DFT results

Compound; Space group; Theory; Remark; net magnetisation [μB per formula unit]
FePt3; I4/mmm, tetragonal; LDA; -; 3.55
LiOsCl6; C2/m; r2SCAN+rVV10; -; 0.00
Co2InAg3Ru4; Amm2, orthorhombic; HSE06; another spin order may be lower; 11.65
Li7BeB3N6; C2, monoclinic; r2SCAN+rVV10; -; 0.00
CsKMoOF5; Imm2; rMGGAC; another spin order may be lower; 1.00
Ba4Sn; P4/nbm, tetragonal; r2SCAN; -; 1.82
SiNCl; Pca2_1, orthorhombic; r2SCAN; -; 0.00
silver gallium selenide; P-4m2, tetragonal; r2SCAN+rVV10; -; 0.00
UOsGa3; Pm-3m, cubic; r2SCAN; -; 0.64
Mg24CdZn4Ni3O32; I4/mmm, tetragonal; r2SCAN+U; the magnetic order is undecided; 2.00
Ag2TiInO4; C2/m, monoclinic; HSE06; not the ground state; 0.00
NiLu2S4; Fd-3m; WC; not the ground state; 1.73
MnPd8Pt2; C2/m, monoclinic; r2SCAN; -; 7.07
LiFeSi2O6 pyroxene; C2/c, monoclinic; r2SCAN+U; -; 0.00
Sc7O3N4; R3; r2SCAN; -; 0.00
Mg3MnRh4; Pmmm, orthorhombic; r2SCAN; -; 0.00
KNaCaY2ZrSb2TeBr2; P4/nmm, tetragonal; LDA; -; 0.00
Co3Ga2Ge; Cmmm, orthorhombic; r2SCAN; -; 1.93
Sr2Lu2O5; P2/c, monoclinic; r2SCAN; -; 0.00
cubic barium titanate; -; PBE; -; 0.00
K3AgBr4; Pm-3m; r2SCAN+rVV10; -; 0.00
KLaNb4O12; Pmn2_1, orthorhombic; r2SCAN; -; 0.00
TiRuO4; Cmmm, orthorhombic; PBE; other calculations of this phase find no net moment; 1.39
V2RhPt8; C2/m, monoclinic; r2SCAN; -; 1.61
MnNbBr6; C2, monoclinic; r2SCAN+U+rVV10; the magnetic order is undecided; 0.00
NiPt15Se16; Fmmm, orthorhombic; r2SCAN; -; 0.00
MgBe3Te4; Pmc2_1, orthorhombic; r2SCAN+rVV10; -; 0.00
PbMgSe2; R-3m; rev-vdW-DF2; -; 0.00
antiperovskite Ca3SnO; Pm-3m; HSE06; -; 0.00
K3Am(PO4)2; P2_1/m, monoclinic; r2SCAN; -; 6.00
KMnFeSe2; Pmn2_1, orthorhombic; r2SCAN; the magnetic order is undecided; 0.00
Au5Ge2As3; P1, triclinic; r2SCAN+rVV10; -; 0.00